First-principles data

At the r2SCAN+U level, ZnMoO3 (space group C2/c, no. 15) shows an energy of formation of -1.83 eV per atom. At the r2SCAN level, Ag2Mn2AlS6 (space group C2/m, no. 12) shows a mean Bader charge (Ag) of 0.54 e, a mean Bader charge (Mn) of 1.35 e, a mean Bader charge (Al) of 2.36 e and a mean Bader charge (S) of -1.02 e. According to r2SCAN, Ti5PdPt4 (space group P4/mmm) has a log moment slope with log volume of 0.79 and a hydrostatic bulk modulus of 199 GPa. According to r2SCAN with HSE06 band edges, Sn on Al's site in Al4SnO7 (space group Pmn21) (site 4b at 0.24 0.67 0.01) has a zero phonon line (hole capture at charge -1) of 2.51 eV and a classical barrier to nonradiative capture (hole capture at charge -1) of 0.03 eV. According to r2SCAN, Sc2CSb (space group P63/mmc, no. 194) has an electrons per atom (filled shells, Sc 3d) of 1.8, an electrons per atom (filled shells, C 2p) of 3.5, a band centre from the Fermi level (filled shells, C 2p) of -2.24 eV, an electrons per atom (filled shells, Sb 5s) of 1.7, a band centre from the Fermi level (filled shells, Sb 5s) of -9.68 eV and an electrons per atom (filled shells, Sb 5p) of 3.6. According to PBEsol+D3(BJ)-ATM, Ca3PBr3 (space group Pm-3m, no. 221) has a lowest optical phonon at the zone centre (negative if imaginary) of 34.37 cm⁻¹, a mean electronic relative permittivity of 5.326, a long-wavelength refractive index (mean over directions) of 2.308 and a birefringence (extraordinary less ordinary index) of 0.000. According to r2SCAN, Y4AuGa12 (space group Im-3m, no. 229) has a density of 7.19 g/cm³, an energy above competing phases of 10 meV/atom, a cohesive energy of 3.76 eV/atom and a states at Fermi level of 0.30 per eV per atom. According to PBEsol, Mg2B3 (space group C2/m, no. 12) (remark: doubtful: the cell's symmetry or starting geometry may have kept it from a lower structure) has an energy of formation of 0.63 eV per atom. According to r2SCAN, Pd3Cu4Ag (space group I4/mmm, no. 139) has an interband ε2 (3 eV) of 9.2 and an interband ε2 (5 eV) of 5.9. At the r2SCAN+D3(BJ) level, N2SeS2O2 (space group C2/c, no. 15) (at a pressure of 2 GPa) shows a longest distance from Se to its first shell of neighbours of 1.809 Å and a change in volume of -10.48 %. At the r2SCAN+rVV10 level, FrSnSe2S (space group P-1, no. 2) shows a nearest neighbours (Se–Se) of 2.40 Å, a nearest neighbours (Sn–S) of 2.43 Å, a nearest neighbours (Sn–Se) of 2.54 Å and a nearest neighbours (Fr–S) of 3.59 Å. At the HSEsol level, Ru2FeNiAl4 (space group P4mm, no. 99) (remark: doubtful: the k-mesh, or the interpolation on it, may be too coarse) shows a density of states within about 0.2 eV of the Fermi level of 0.211 states/eV per atom and a spin polarisation near the Fermi level of 4.97 %. At the r2SCAN level, Y4InSnN2 (space group P-6m2) shows a field gradient Vzz (N) of 0.20 ×10²¹ V/m², a field gradient's asymmetry (N) of 0.00, a quadrupole coupling size (N) of 0.101 MHz and a highest NQR line (N) of 0.076 MHz. According to r2SCAN+rVV10 shifted to the HSE06 gap, RaPbSe2 (space group Pmm2) has a refractive index at 589 nm (along a) of 3.45, a refractive index at 589 nm (along b) of 4.09 and a refractive index at 589 nm (along c) of 3.03. At the r2SCAN+rVV10 level, the Ga2Te5(100)/Si(111) interface shows a shortest distance across of 2.55 Å. At the MACE-MPA-0 (machine-learned potential) level, MnV4W (space group F-43m, no. 216) shows a longitudinal speed of sound in a polycrystal of 5.318 km/s, a transverse speed of sound in a polycrystal of 2.823 km/s and an elastic Debye temperature of 388.7 K. According to r2SCAN, Nb3W4Cr (space group P4/mmm, no. 123) has a reflectance (450 nm) of 55 %, a reflectance (550 nm) of 61 %, a reflectance (633 nm) of 62 % and a reflectance (650 nm) of 62 %. According to r2SCAN, ScGa (space group Pm-3m, no. 221) has a reflectance (450 nm) of 57 %, a reflectance (550 nm) of 58 %, a reflectance (633 nm) of 59 % and a reflectance (650 nm) of 59 %. According to r2SCAN, K4(H3PO4)(HSO4)2(SO4) (space group P1, no. 1) has an elastic constant (C44) of 22.4 GPa, an elastic constant (C55) of 11.9 GPa, an elastic constant (C66) of 8.5 GPa, an elastic constant (C14) of 2.6 GPa, an elastic constant (C15) of -3.3 GPa and an elastic constant (C16) of -0.3 GPa. At the r2SCAN level, a (100)-oriented ZrRhBi surface (space group F-43m, no. 216) shows a surface energy of 1.53 J/m². According to r2SCAN, Ca4ZnGa (space group P4/mmm) has a mean Bader basin volume (Ca) of 19.8 Å³, a mean Bader basin volume (Zn) of 54.2 Å³ and a mean Bader basin volume (Ga) of 48.0 Å³. According to PBEsol, Ti2MoNi (space group P4/mmm, no. 123) has an elastic constant C33 of 289.7 GPa, an elastic constant C44 of 39.23 GPa, a Poisson's ratio (Hill average) of 0.369, a longitudinal speed of sound in a polycrystal of 5.767 km/s, a transverse speed of sound in a polycrystal of 2.626 km/s and an elastic Debye temperature of 363.6 K. At the r2SCAN+rVV10 shifted to the HSE06 gap level, MgBeTe2 (space group P-4m2) shows an onset of direct absorption at 1 per μm of 3.34 eV, a calculated onset above band gap of 0.41 eV, an onset of direct absorption at 10 per μm of 4.25 eV, a direct absorption at 589 nm of 0.00 per μm and an efficiency of an ideal solar cell 0.5 μm thick by direct absorption of 2.3 %. At the MACE-MPA-0 (machine-learned potential) level, L12 FePt3 (space group Pm-3m) (+1.5% uniaxial strain along [110]) (remark: not the ground state; without LO-TO splitting) shows a top optical phonon of 183 cm⁻¹.